Compound  Symmetry  Method  Remark  Result
amorphous Y0.6Ga0.4O1.5 deposited on Si  -  dielectric-dependent PBE0  a learned potential made the glass; this method failed its lab check  calculated E_g (insulator) 5.481 eV
BeCdSn2P4  I-4, tetragonal  DFT (r2SCAN)  -  mean atomic volume 22.6 Å^3/atom